formula  symmetry  functional  magnetic moment [μ_B/atom]
Ca3Mg2Se5  I-4, tetragonal  r2SCAN+rVV10  0.00